First-principles data

Formula & Space group & Case & Theory & Remark & Result \\
\hline
orthorhombic NiAuSn & Pnma, No. 62 & (212) surface plane, spin polarisation off & r²SCAN & - & work function 4.7 eV \\
Mg2Co3Ga & P63/mmc & - & r²SCAN & metallic, and in good metals electrons carry most of the heat & ratio of bulk to shear moduli (K/G) 1.82; v$_l$ 5.87 km s⁻¹; transverse elastic wave velocity v$_t$ 3.30 km s⁻¹; average sound speed v$_{avg}$ 3.68 km s⁻¹; Debye temperature T$_D$ 455 K; glass limit of κ$_{lat}$ 1.2 W/mK \\
ThRe4Si2 & Pnnm & - & r²SCAN & - & nearest-neighbour Re–Si distance 2.45 Å; nearest-neighbour Th–Si distance 3.12 Å \\
Ti10ZnSb5 & I422 & - & r²SCAN & - & interband ε$_2$ at 3 eV 13; interband ε$_2$ at 5 eV 9.8 \\
YbSi2 & I41/amd & - & r²SCAN & - & formation energy per atom -0.6 eV per atom \\
hexagonal Co(0001) on V$_3$B$_4$(001) & - & - & r²SCAN+rVV10 & - & shortest distance across the interface 2.35 Å; work function difference (Co minus V$_3$B$_4$) 0.939 eV \\
rhombohedral Y$_8$SiTe$_3$Se$_3$ & R-3m, No. 166 & - & r²SCAN+rVV10 & - & stiffness coefficient c$_{11}$ 115 GPa; stiffness coefficient c$_{12}$ 34.8 GPa; stiffness coefficient c$_{13}$ 47.1 GPa; stiffness coefficient c$_{33}$ 100 GPa; stiffness coefficient c$_{44}$ 50.8 GPa; stiffness coefficient c$_{14}$ -18.7 GPa \\
BaTl2 & P63/mmc & (0001) surface, ending in half a plane of Ba over Tl & r²SCAN & - & surface relaxation Δz of the outer Ba atoms (relative to the slab center, outward positive) -0.28 Å \\
C15 ZrCo$_2$ & Fd-3m, No. 227 & - & r²SCAN & without LO-TO splitting & top zone-centre optical mode 322 cm-1 \\
cubic BaSrAuBi & F-43m, No. 216 & - & r²SCAN & signs depend on the cell's orientation & second-harmonic generation coefficient d14 -46.8 pm/V \\
monoclinic Na$_3$GaCr$_2$O$_6$ & C2/m, No. 12 & - & r²SCAN+U & - & Cr quadrupolar coupling magnitude 2.76 MHz; max. NQR freq. (Cr) 1.38 MHz \\
a-Zr$_7$Si$_{3.3}$Te$_{23}$O$_{66.7}$ & - & - & r²SCAN with HSE06's shift & a learned potential made the glass & calculated optical gap E$_{opt}$ from Tauc extrapolation 3.75 eV; index of refraction at 633 nm 2.088 \\
orthorhombic Mg$_2$PtIrO$_8$ & Cmmm, No. 65 & - & r²SCAN & - & ratio of bulk to shear moduli (K/G) 2.17; v$_l$ 5.98 km s⁻¹; transverse elastic wave velocity v$_t$ 3.20 km s⁻¹; average sound speed v$_{avg}$ 3.57 km s⁻¹; Debye temperature T$_D$ 479 K; glass limit of κ$_{lat}$ 1.4 W/mK \\
orthorhombic SrVO$_3$ & Cmcm, No. 63 & - & r²SCAN+U & - & electron effective mass m$_e$* along the c direction 1.1 m0; m$_e$*[010] 2.0 m0; effective electron mass in the a direction 5.9 m0 \\
rhombohedral ScMoN$_2$ & R-3m, No. 166 & - & vdW-DF-cx & - & electronic density of states near the Fermi level (within about 0.2 eV) 0.368 states/eV per atom; average electron speed at the Fermi level 5.223 10⁵ m/s \\
monoclinic Zr$_6$N$_5$ & C2/m, No. 12 & - & linear response in r²SCAN & - & EPC constant λ 0.59 \\
C10H15NO2 & P-1 & - & r²SCAN+rVV10 & - & nearest-neighbour C–H distance 1.08 Å; nearest-neighbour O–N distance 1.25 Å; nearest-neighbour C–N distance 1.31 Å; nearest-neighbour C–C distance 1.34 Å; nearest-neighbour C–O distance 1.47 Å \\
tetragonal Hf$_3$MnRu$_2$ & P4/mmm, No. 123 & - & r²SCAN & - & N(E$_F$) 0.36 per eV per atom \\
triclinic C$_{14}$H$_{16}$Cl$_2$GaNP$_2$S$_2$ & P-1, No. 2 & - & r²SCAN+rVV10 & - & energy above the convex hull 105 meV/atom; atomization energy per atom 4.66 eV per atom; crystal density 1.65 g/cc \\
monoclinic BaGa$_2$Si$_2$O$_8$ & C2/c, No. 15 & - & revPBE+D3 & - & formation energy per atom -2.5 eV per atom \\
Y2Ga3Al3(BO3)8 & P1 & - & r²SCAN & - & electron effective mass at 10° from [11−1] 1.2 m0; conduction-band effective mass 14° off the ac-plane normal 2.5 m0; electron mass in a direction 28° away from the perpendicular to the b–c plane 5.0 m0 \\
tetragonal HfTi$_4$C$_5$ & I4/mmm, No. 139 & (110) surface plane, 6.6 Å thick layer & HSE06 & doubtful: it includes the strain energy of another functional's geometry & surface energy 1.8 J/m^2 \\
orthorhombic Ca$_2$Au & Cmce, No. 64 & uniaxial [100] strain of -0.5% & HSE06 & without LO-TO splitting & top zone-centre optical mode 174 cm-1 \\
TaW3S5Te3 & P3m1 & -0.75% biaxial strain in the (0001) plane & r²SCAN+D3(BJ) & - & lattice strain perpendicular to the (0001) planes 0.287 % \\
Ca2Rh3Ge & R-3m & - & r²SCAN & - & rhodium 4d occupation number per atom 8.6; occupied Rh 4d band centre relative to E$_F$ -2.16 eV; germanium 4s occupation number per atom 1.5; occupied Ge 4s band centre relative to E$_F$ -9.32 eV; germanium 4p occupation number per atom 3.1; occupied Ge 4p band centre relative to E$_F$ -3.51 eV \\
Sr2TaN3 & C2/c & holes & r²SCAN + spin-orbit coupling & - & absolute Seebeck coefficient S(T = 900 K) at doping level N = 1e+18 cm⁻³ 793 uV/K; absolute Seebeck coefficient S(T = 900 K) at doping level N = 1e+19 cm⁻³ 595 uV/K; absolute Seebeck coefficient S(T = 900 K) at doping level N = 1e+20 cm⁻³ 397 uV/K; absolute Seebeck coefficient S(T = 900 K) at doping level N = 1e+21 cm⁻³ 201 uV/K \\
orthorhombic NiPt$_3$O$_6$ & Cmmm, No. 65 & - & r²SCAN+U & - & stiffness coefficient c$_{11}$ 368 GPa; stiffness coefficient c$_{12}$ 164 GPa; stiffness coefficient c$_{13}$ 132 GPa; stiffness coefficient c$_{22}$ 369 GPa; stiffness coefficient c$_{23}$ 156 GPa; stiffness coefficient c$_{33}$ 365 GPa \\
orthorhombic Fr$_2$CaTe$_2$ & Ibam, No. 72 & - & PBEsol & - & hole conductivity effective mass (directional harmonic mean) 0.902 m0; Voigt–Reuss–Hill shear modulus 4.24 GPa; Young's modulus (Voigt–Reuss–Hill average) 11.58 GPa; Poisson's ratio (Voigt–Reuss–Hill average) 0.365; aggregate compressional wave velocity V$_P$ 2.003 km s⁻¹ \\
tetragonal MnPd$_4$Au$_3$ & I4/mmm, No. 139 & - & r²SCAN & - & nearest-neighbour Mn–Pd distance 2.76 Å; nearest-neighbour Pd–Au distance 2.76 Å \\
monoclinic AgZnInSe$_3$ & Cc, No. 9 & - & TASK & - & excess of the minimum direct energy gap over E$_g$ (DFT, TASK functional) 0.00 eV \\
melilite-type Ba$_2$ZnGe$_2$O$_7$ & - & p-type conduction & r²SCAN + spin-orbit coupling & - & peak relaxation-time-normalized power factor at 900 K 11 ×10¹⁰ W/(m K² s) \\
rocksalt strontium selenide & - & Ba$_{Sr}$, growth conditions most conducive to defect formation & r²SCAN+rVV10 with HSE06 band edges & - & formation energy for E$_F$ in the middle of the band gap 0.28 eV \\